First-principles data

[r2SCAN] calcium thioaluminate [Fddd, no. 70]: elastic modulus c11 = 130 GPa, elastic modulus c12 = 24.0 GPa, elastic modulus c13 = 24.0 GPa, elastic modulus c22 = 94.3 GPa, elastic modulus c23 = 25.0 GPa, elastic modulus c33 = 70.0 GPa
[r2SCAN] yttrium gold oxide Y2AuO2 [I4/mmm, no. 139]: elastic modulus c11 = 166 GPa, elastic modulus c12 = 79.3 GPa, elastic modulus c13 = 50.4 GPa, elastic modulus c33 = 149 GPa, elastic modulus c44 = 16.9 GPa, elastic modulus c66 = 80.1 GPa
[r2SCAN] NbFe4In [F-43m]: elastic modulus c11 = 245 GPa, elastic modulus c12 = 109 GPa, elastic modulus c44 = 101 GPa
[r²SCAN+U] MoO(PO4) [Cc, no. 9]: elastic modulus c44 = 28.9 GPa, elastic modulus c55 = 77.1 GPa, elastic modulus c66 = 48.5 GPa, elastic modulus c15 = -67.0 GPa, elastic modulus c25 = 1.7 GPa, elastic modulus c35 = -24.8 GPa
[r²SCAN+rVV10] C15H15Cl5Cu5N3S3 [Cm, no. 8]: elastic modulus c11 = 45.7 GPa, elastic modulus c12 = 27.4 GPa, elastic modulus c13 = 21.9 GPa, elastic modulus c22 = 37.6 GPa, elastic modulus c23 = 24.6 GPa, elastic modulus c33 = 28.3 GPa
[r²SCAN+U] PbFe3O(PO4)3 [P21/m, no. 11]: elastic modulus c44 = 36.6 GPa, elastic modulus c55 = 32.8 GPa, elastic modulus c66 = 49.6 GPa, elastic modulus c15 = -18.3 GPa, elastic modulus c25 = -6.6 GPa, elastic modulus c35 = -1.1 GPa
[r2SCAN] Sc-Ni-Pd-Sn compound Sc3NiPd2Sn3 [P-62m, no. 189]: elastic modulus c11 = 200 GPa, elastic modulus c12 = 78.3 GPa, elastic modulus c13 = 84.8 GPa, elastic modulus c33 = 146 GPa, elastic modulus c44 = 68.9 GPa
[r2SCAN] Zn2P2S7 [C2, no. 5]: elastic modulus c44 = 15.7 GPa, elastic modulus c55 = 16.4 GPa, elastic modulus c66 = 27.4 GPa, elastic modulus c15 = -7.0 GPa, elastic modulus c25 = 7.5 GPa, elastic modulus c35 = 16.6 GPa
[r²SCAN and HSE06] NaNpO2(CO3) [Pmn21, no. 31]: elastic modulus c44 = 12.7 GPa, elastic modulus c55 = 5.8 GPa, elastic modulus c66 = 43.3 GPa
[r2SCAN] yttrium manganese iridium phosphide Y2MnIr3P4 [P-4m2, no. 115]: elastic modulus c11 = 218 GPa, elastic modulus c12 = 135 GPa, elastic modulus c13 = 127 GPa, elastic modulus c33 = 251 GPa, elastic modulus c44 = 65.5 GPa, elastic modulus c66 = 47.9 GPa
[r2SCAN] niobium rhodium germanide NbRh5Ge [P4/mmm, no. 123]: elastic modulus c11 = 369 GPa, elastic modulus c12 = 160 GPa, elastic modulus c13 = 182 GPa, elastic modulus c33 = 312 GPa, elastic modulus c44 = 127 GPa, elastic modulus c66 = 153 GPa
[r²SCAN+rVV10] BaCuSiTe3 [Pc, no. 7]: elastic modulus c46 = 2.3 GPa
[r2SCAN] manganese aluminum silicide Mn2Al3Si2 [Cm, no. 8]: elastic modulus c46 = 6.5 GPa
[r2SCAN] Ba-Sr-Mg compound Ba6Sr3Mg [P21/m, no. 11]: elastic modulus c11 = 19.7 GPa, elastic modulus c12 = 3.0 GPa, elastic modulus c13 = 9.0 GPa, elastic modulus c22 = 21.7 GPa, elastic modulus c23 = 3.1 GPa, elastic modulus c33 = 20.1 GPa
[r2SCAN] La-Ir-Cu-Ga compound LaIrCuGa5 [Imm2, no. 44]: elastic modulus c44 = 40.5 GPa, elastic modulus c55 = 37.6 GPa, elastic modulus c66 = 60.6 GPa
[r2SCAN] EuPdIn [Pnma]: elastic modulus c11 = 90.2 GPa, elastic modulus c12 = 52.8 GPa, elastic modulus c13 = 41.6 GPa, elastic modulus c22 = 89.4 GPa, elastic modulus c23 = 67.9 GPa, elastic modulus c33 = 102 GPa